DFT results

Calculations on K$_4$ThPu$_3$Se$_8$ (R$\bar{3}$m, No. 166) with r²SCAN+rVV10 yield a theoretical E$_{CBM}$ − E$_{VBM}$ in the gapped spin channel of 2.81 eV.
Calculations on Mn$_2$NiCuSb$_2$ (R3m, No. 160) with r2SCAN yield a theoretical E$_{CBM}$ − E$_{VBM}$ in the gapped spin channel of 0.29 eV.